compound, symmetry, theory, elastic modulus c46 [GPa]
Sc2Zr, C2/m, DFT (r2SCAN), 0.1